Computed values

At the r²SCAN+rVV10 level, a film of Ti3Al (0001) (P6_3/mmc) on Ta4AlC3 (0001) (P6_3/mmc) shows a separation work of 4.71 J/m2, a minimum interfacial distance of 2.70 angstrom and a ΔΦ (Ti3Al relative to Ta4AlC3) of -0.534 eV.

At the r²SCAN+SOC level, n-type conduction in rhombohedral Ag2HfTeO6 (R3) shows a maximum power factor divided by relaxation time at room temperature of 2.5 ×10¹⁰ W/(m K² s), a maximum power factor divided by relaxation time at 600 K of 6.9 ×10¹⁰ W/(m K² s) and a maximum power factor divided by relaxation time at 900 K of 12 ×10¹⁰ W/(m K² s).

According to r²SCAN+SOC, monoclinic AgZnGaSe3 (Cm) (remark: The undoped crystal's own electrons and holes change the coefficient by 10 μV/K or more up to 10¹⁸ per cm³ at 600 K and up to 10¹⁹ at 900 K, and the second set's often at heavier doping and lower temperature too. Those values, of which some even have their sign reversed, hang on the gap, and on giving electrons and holes the same relaxation time. r2SCAN usually makes a gap too narrow. HSE06 gives these bands a gap of 1.14 eV) has an intrinsic S(600 K) along the σ_max axis of -152 μV/K, an intrinsic S(900 K) along the σ_max axis of -81 μV/K, an undoped Seebeck coefficient along the second-best conducting direction at 600 K of -446 μV/K, an undoped Seebeck coefficient along the second-best conducting direction at 900 K of -313 μV/K, a Seebeck coeff. (intrinsic, 3rd most conductive direction, 600 K) of -488 μV/K and a Seebeck coeff. (intrinsic, 3rd most conductive direction, 900 K) of -342 μV/K.

At the PET-OMat-S+D3(BJ) (machine-learned potential) level, tetragonal ScGa4N5 (I-4m2) shows a heat of formation of -0.81 eV atom⁻¹.

According to r²SCAN, monoclinic Ca6Cu2N (P2_1/c) has a heat of formation of -0.32 eV atom⁻¹.

According to r²SCAN+U, orthorhombic La3Ti4O12 (Pnma) has a 300 K effective density of valence-band states NV of 2.5e+20 cm^-3 and a ΔE to next VB (same spin) of 0.00 eV.

According to r²SCAN, tetragonal In4BiSb2Se (I-42m) has a length of lattice vector a of 6.606 angstrom, a unit-cell edge length c of 13.16 angstrom, a crystal density of 5.728 g cm⁻³, a mean nearest-neighbour (NN) spacing of 2.821 angstrom, a minimum distance from Se to its nearest neighbors of 2.785 angstrom and a maximum distance from Se to its first-shell neighbors of 2.785 angstrom.

According to r²SCAN, tetragonal Ca2RuZnN (P4/mmm) has an imaginary part of the dielectric constant due to interband transitions at 3 eV of 5.5 and an imaginary part of the dielectric constant due to interband transitions at 5 eV of 4.4.

At the r²SCAN+SOC level, PbZn(SeO4)2 (R-3) shows a spin splitting ΔEVB of 0.00 meV, a valence-band spin-splitting strength αv of 0.00 eV Å, a conduction-electron spin splitting of 0.00 meV and a conduction-band spin-splitting constant α of 0.00 eV Å.

According to r²SCAN+rVV10, orthorhombic Y3ZnTe2 (Immm) has a ρλ figure of merit along the worst transport axis of 32.1 ×10⁻¹⁶ Ω m².

At the r²SCAN+U shifted to the HSE06 gap level, ushkovite (MgFe2(PO4)2(OH)2·8H2O) shows a n (λ = 589 nm, E at 5° to c) of 1.61, a refractive index for 589 nm light polarised at an angle of 18° to the b-axis of 1.65 and a RI at 589 nm (vibration direction 34° from a) of 1.67.

According to r²SCAN+D3(BJ), a 2D slab of monoclinic HfTiSnS6 (Cm) (2-layer-thick film) has an energy of cleavage of 0.36 J/m2.

According to r²SCAN, orthorhombic Rh2Zr3Cd (Fmmm) has a lowest optical phonon frequency at Γ (imaginary shown as negative) of -81.10 1/cm.

At the r²SCAN shifted to the HSE06 gap level, monoclinic strontium orthogermanate (Sr2GeO4) (P2_1/m) shows a photon energy at which the direct absorption coefficient reaches 1 μm⁻¹ of 5.45 eV, a computed absorption onset relative to the band gap of 0.07 eV, a photon energy at which the direct absorption coefficient reaches 10 μm⁻¹ of 6.37 eV, a direct-transition absorption coefficient α(589 nm) of 0.00 per μm and an ideal PCE at 0.5 μm absorber thickness (direct transitions only) of 0.0 %.

According to r²SCAN with HSE06 band edges, Al substituting for Ti (Al_Ti) in orthorhombic potassium metatitanate (K2TiO3) (Cmcm) has a donor level (+1/0) below Ec of 4.27 eV, an acceptor level (0/-1) above Ev of 1.51 eV and an acceptor level (0/-1) below Ec of 3.68 eV.

According to r²SCAN, Ni82Zr7P11 amorphous alloy (remark: a learned potential made the glass) has a mass per unit volume of 8.424 g cm⁻³, a mean coordination number (MCN) of 11.953, an average distance between bonded atoms of 2.514 angstrom and a ΔE_form of -0.212 eV atom⁻¹.

According to r²SCAN+rVV10, SnS2 on GeS has a binding energy between the layers of 15.4 meV/Å^2, an interlayer spacing of 3.29 angstrom and an interfacial dipole step ΔV of 0.0714 eV.

At the r²SCAN+rVV10 level, monoclinic Sr6PdN (C2/m) shows a B0 of 20 GPa.

At the r²SCAN level, orthorhombic V6ZnAl5 (Immm) shows a ρλ figure of merit along the worst transport axis of 43.9 ×10⁻¹⁶ Ω m².

At the r²SCAN+rVV10 level, amorphous 59.4SiO2·14.3Al2O3·26.3ZrO2 (remark: a learned potential made the glass) shows a harmonic vibrational heat capacity per unit mass at 500 K of 0.809 J/g·K and a harmonic vibrational heat capacity per unit mass at 600 K of 0.855 J/g·K.

According to r²SCAN+U, Y2Co(SO4)2(TeO3)2 (P-1) (remark: without LO-TO splitting) has an ω_max(Γ) of 1162 1/cm.

At the r²SCAN+rVV10 shifted to the HSE06 gap level, orthorhombic AsPSe3 (Ima2) shows a computed absorption onset relative to the band gap of 0.30 eV, a photon energy at which the direct absorption coefficient reaches 10 μm⁻¹ of 2.65 eV, a direct-transition absorption coefficient α(589 nm) of 0.00 per μm and an ideal PCE at 0.5 μm absorber thickness (direct transitions only) of 14.6 %.

According to r²SCAN+rVV10, orthorhombic BaScBi3 (Pbcm) has an EFG tensor eigenvalue Vzz for Ba of -2.96 ×10²¹ V/m², an asymmetry parameter η of the Ba EFG tensor of 0.09, a magnitude of the Ba quadrupole coupling constant of 16.9 MHz, a Ba NQR frequency ν_NQR (highest line) of 8.46 MHz, an EFG tensor eigenvalue Vzz for Sc of -1.57 ×10²¹ V/m² and an asymmetry parameter η of the Sc EFG tensor of 0.98.

At the HSE06 level, Ir substituting for Co (Ir_Co) in cubic CoNiCuSi (F-43m) (substitution level 1/8) shows a DOS within ~0.4 eV of EF of 0.287 states/eV per atom and a spin polarization ratio near the Fermi energy of -21.01 %.